Simulation summary

Ba2RhIrIn4 (Amm2) | DFT (r2SCAN) | colour CIELAB (L*): 76 | colour CIELAB (a*): 4 | colour CIELAB (b*): 5 | colour CIELAB (C*): 6
Ta3V8Sn (P3m1) | DFT (r2SCAN) | colour CIELAB (L*): 81 | colour CIELAB (a*): 1 | colour CIELAB (b*): 0.00 | colour CIELAB (C*): 1
ScHfNi2Sb2 (I-42d) | DFT (r2SCAN) | colour CIELAB (L*): 72 | colour CIELAB (a*): -2 | colour CIELAB (b*): -1 | colour CIELAB (C*): 3
ErIrGe2 (Immm) | DFT (r2SCAN) | colour CIELAB (L*): 72 | colour CIELAB (a*): 0.00 | colour CIELAB (b*): 0.00 | colour CIELAB (C*): 1